SnSb3As (Cc) by r2SCAN+rVV10 shifted to the HSE06 gap -> n at 589 nm along the indicatrix axis 29° from the crystallographic c axis 4.82, index of refraction at 40° to the a-axis for a wavelength of 589 nm 5.50, n (E ∥ b, λ = 589 nm) 5.78
AgPuSe2 (P-421m) by r2SCAN+rVV10 shifted to the HSE06 gap -> refractive index for 589 nm light polarised normal to the c axis 3.53, c-axis refractive index at 589 nm 3.63
radium carbonate (Pnma) by r2SCAN shifted to the HSE06 gap -> real part of the refractive index for E ∥ a at 589 nm 1.57, n (E ∥ b, λ = 589 nm) 1.71, c-axis refractive index at 589 nm 1.71
Na3ScU2N6 (C2/m) by r2SCAN shifted to the HSE06 gap -> refractive index at 589 nm normal to the ab plane 2.27, n (E ∥ b, λ = 589 nm) 2.88, real part of the refractive index for E ∥ a at 589 nm 2.89
Sn(AsO4)F (Pnma) by r2SCAN shifted to the HSE06 gap -> real part of the refractive index for E ∥ a at 589 nm 1.69, n (E ∥ b, λ = 589 nm) 1.73, c-axis refractive index at 589 nm 1.74
La3Cr2AmV2O12 (P2) by r2SCAN+U shifted to the HSE06 gap -> n at 589 nm along the indicatrix axis 20° from the crystallographic c axis 2.12, n (E ∥ b, λ = 589 nm) 2.55, index of refraction at 20° to the a-axis for a wavelength of 589 nm 2.75
Fe17O18 (P-1) by r2SCAN+U shifted to the HSE06 gap -> refractive index at 589 nm for light polarized at 41° to b 1.51, n at 589 nm along the indicatrix axis 27° from the crystallographic c axis 2.30, index of refraction at 31° to the a-axis for a wavelength of 589 nm 2.40
Tl3NdY2Se6 (C2/m) by r2SCAN+rVV10 shifted to the HSE06 gap -> n (E ∥ b, λ = 589 nm) 2.95, real part of the refractive index for E ∥ a at 589 nm 2.95, refractive index at 589 nm normal to the ab plane 3.06
BaGa2Te4 (Cccm) by r2SCAN+rVV10 shifted to the HSE06 gap -> real part of the refractive index for E ∥ a at 589 nm 3.40, n (E ∥ b, λ = 589 nm) 3.03, c-axis refractive index at 589 nm 3.07
NaBa4Ga2B8O18Br3 (P42nm) by r2SCAN shifted to the HSE06 gap -> refractive index for 589 nm light polarised normal to the c axis 1.74, c-axis refractive index at 589 nm 1.75
Bi2Mo2O7(TeO3)2 (P-1) by r2SCAN shifted to the HSE06 gap -> refractive index at 589 nm for light polarized at 41° to b 2.36, index of refraction at 49° to the a-axis for a wavelength of 589 nm 2.40, n at 589 nm along the indicatrix axis 41° from the crystallographic c axis 2.45
In3VO7 (Cmcm) by r2SCAN shifted to the HSE06 gap -> real part of the refractive index for E ∥ a at 589 nm 2.44, n (E ∥ b, λ = 589 nm) 2.32, c-axis refractive index at 589 nm 2.73
CsCaPS4 (P21/m) by r2SCAN+rVV10 shifted to the HSE06 gap -> n at 589 nm along the indicatrix axis 44° from the crystallographic c axis 2.10, n (E ∥ b, λ = 589 nm) 2.12, index of refraction at 25° to the a-axis for a wavelength of 589 nm 2.15
CaPtTeO6 (P312) by r2SCAN shifted to the HSE06 gap -> refractive index for 589 nm light polarised normal to the c axis 2.16, c-axis refractive index at 589 nm 1.95
Y2NBr3 (C2/m) by r2SCAN+rVV10 shifted to the HSE06 gap -> index of refraction at 22° to the a-axis for a wavelength of 589 nm 2.10, n (E ∥ b, λ = 589 nm) 2.13, n at 589 nm along the indicatrix axis 53° from the crystallographic c axis 2.17
C12H12Br4N2O4 (C2/c) by r2SCAN+rVV10 shifted to the HSE06 gap -> real part of the refractive index for E ∥ a at 589 nm 1.75, n (E ∥ b, λ = 589 nm) 1.82, refractive index at 589 nm normal to the ab plane 1.85